DFT results

Formula; Space group; Functional; Mean electron effective mass [m_e]
chalcopyrite silver thiogallate; I-42d, No. 122; DFT (PBE); 0.13